Simulation summary

When FeTlO2 (Ima2) is calculated with r2SCAN linear response, the magnon bandwidth from linear-response theory is 168 meV, the Curie-Weiss temperature from linear response is -1401 K and the magnon velocity v_m calculated by the linear-response method is 53.3 km/s.